GGA-PBEsol run on Mg3Zr2Ru (space group P4/mmm) finished: volume of the conventional unit cell (6 atoms) = 122.2 Å³
r²SCAN run on SrTiTeO5 (space group #123) finished: volume of the conventional unit cell = 233.3 Å³, number of atoms in the cell = 16
PET-OMat-S (machine-learned potential) run on AgMg5 (space group I4/mcm) finished: volume of the conventional unit cell = 547.5 Å³, number of atoms in the cell = 24, volume per atom = 22.81 Å³
rVV10 run on Tl (space group P63/mmc) finished: volume of the conventional unit cell = 62.94 Å³, number of atoms in the cell = 2